First-principles data

Within HSE06 hybrid DFT, C14H20O3 in P-1 is found to have a calculated smallest direct gap of 5.13 eV and a calculated band gap in the presence of spin-orbit coupling of 5.13 eV. Within r2SCAN+rVV10, K3MnNp2Te6 in C2/m is found to have a N(EF) including spin-orbit coupling of 0.20 per eV per atom. Within r2SCAN meta-GGA, SnCdSiO5 in C2/c (at 16 GPa) is found to have a calculated band gap of 3.68 eV. Within r2SCAN meta-GGA, Bi2LaO4F in P4/mmm is found to have an average partial charge on lanthanum by Bader partitioning of 2.18 e, an average partial charge on bismuth by Bader partitioning of 1.92 e, an average partial charge on oxygen by Bader partitioning of -1.29 e and an average partial charge on fluorine by Bader partitioning of -0.85 e.